Compound & Space group & Method & Melting temperature from a universal interatomic potential [K] & Heat of fusion by a universal potential [kJ/mol] & Volume change on fusion calculated with a universal interatomic potential [%] & measured \\
\hline
hexagonal Zr$_{5}$Sn$_{3}$B & P6$_{3}$/mcm, No. 193 & PET-MAD, by thermodynamic integration & 2410 & 415.8 & 9.0 & - \\
cubic Mg$_{2}$Ge & - & PET-MAD, by thermodynamic integration & 1484 & 84.3 & 4.4 & melting point 1115 °C, or 1388 K (cubic) \\
hexagonal Mg$_{2}$CuAl$_{3}$ & P6$_{3}$/mmc, No. 194 & PET-MAD, by thermodynamic integration & 765 & 66.6 & 5.5 & - \\
rhombohedral ZrCu$_{4}$P$_{3}$ & R$\bar{3}$m, No. 166 & PET-MAD, by thermodynamic integration & 1378 & 124.8 & 1.5 & - \\